We ran r2SCAN with HSE06 band edges on a vacant Sr site in monoclinic Sr2In2O5 (C2/m) (remark: further charges may be stable) and found that its zero-phonon line for electron capture in charge state -1 is 1.78 eV, its Franck–Condon relaxation energy on electron trapping by the -1 charge state is 0.94 eV, its ⟨ħω⟩ (e⁻ capture, initial q = -1) is 45 meV, its lower bound to the Huang-Rhys S factor for electron capture at a centre in charge state -1 is 21.0, its classical ΔEb for nonradiative electron capture at charge -1 is 0.18 eV and its luminescence peak if a centre of charge -1 captures an electron radiatively is 0.83 eV. We ran r2SCAN with HSE06 band edges on Mg at the La position in tetragonal La4Si2O7Se3 (I4_1/amd) (site multiplicity 16, Wyckoff letter h, frac. coords 0 0.01 0.33) and found that its zero-phonon line for electron capture in charge state 0 is 2.56 eV, its Franck–Condon relaxation energy on electron trapping by the 0 charge state is 0.65 eV, its ⟨ħω⟩ (e⁻ capture, initial q = 0) is 25 meV, its lower bound to the Huang-Rhys S factor for electron capture at a centre in charge state 0 is 26.2, its classical ΔEb for nonradiative electron capture at charge 0 is 1.42 eV and its luminescence peak if a centre of charge 0 captures an electron radiatively is 1.92 eV. When Li at the Zn position in monoclinic ZnMo2O7 (P2_1) is calculated with r2SCAN with HSE06 band edges, the zero-phonon line for electron capture in charge state 0 is 3.59 eV, the Franck–Condon relaxation energy on electron trapping by the 0 charge state is 1.64 eV, the ⟨ħω⟩ (e⁻ capture, initial q = 0) is 67 meV, the lower bound to the Huang-Rhys S factor for electron capture at a centre in charge state 0 is 24.4, the classical ΔEb for nonradiative electron capture at charge 0 is 0.58 eV and the luminescence peak if a centre of charge 0 captures an electron radiatively is 1.95 eV. We ran r2SCAN with HSE06 band edges on a vacant Zn site in hexagonal calcium zinc oxysulfide (CaZnOS) (P6_3mc) and found that its zero-phonon line for electron capture in charge state -1 is 2.33 eV, its Franck–Condon relaxation energy on electron trapping by the -1 charge state is 0.64 eV, its ⟨ħω⟩ (e⁻ capture, initial q = -1) is 40 meV, its lower bound to the Huang-Rhys S factor for electron capture at a centre in charge state -1 is 16.1, its classical ΔEb for nonradiative electron capture at charge -1 is 1.11 eV and its luminescence peak if a centre of charge -1 captures an electron radiatively is 1.69 eV. When Al on Si's site in Mg2Al4Si5O18 (Cccm) (site 4a at 0 0 0.25) is calculated with r2SCAN with HSE06 band edges (remark: further charges may be stable), the zero-phonon line for electron capture in charge state 0 is 4.45 eV, the Franck–Condon relaxation energy on electron trapping by the 0 charge state is 1.42 eV, the ⟨ħω⟩ (e⁻ capture, initial q = 0) is 79 meV, the lower bound to the Huang-Rhys S factor for electron capture at a centre in charge state 0 is 17.9, the classical ΔEb for nonradiative electron capture at charge 0 is 1.63 eV and the luminescence peak if a centre of charge 0 captures an electron radiatively is 3.04 eV. When N at the O position in lithium niobate-type magnesium metatitanate is calculated with r2SCAN with HSE06 band edges, the zero-phonon line for electron capture in charge state 0 is 2.93 eV, the Franck–Condon relaxation energy on electron trapping by the 0 charge state is 1.06 eV, the ⟨ħω⟩ (e⁻ capture, initial q = 0) is 66 meV, the lower bound to the Huang-Rhys S factor for electron capture at a centre in charge state 0 is 16.1, the classical ΔEb for nonradiative electron capture at charge 0 is 0.82 eV and the luminescence peak if a centre of charge 0 captures an electron radiatively is 1.86 eV. We ran r2SCAN+rVV10 with HSE06 band edges on a vacant Sb site in wurtzite aluminium antimonide (P6_3mc) (remark: further charges may be stable) and found that its zero-phonon line for hole capture in charge state -3 is 0.95 eV, its reorganization energy for hole capture by the q = -3 defect is 0.07 eV, its peak emission energy Eem for hole capture at charge -3 (if radiative) is 0.88 eV and its PL FWHM (300 K, hole capture, initial charge -3) is 0.14 eV. We ran r2SCAN with HSE06 band edges on interstitial W in wurtzite gallium(III) nitride (P6_3mc) (remark: further charges may be stable) and found that its zero-phonon line for electron capture in charge state +3 is 1.71 eV and its PL band width W(300 K) for electron capture by the +3 state is 0.54 eV.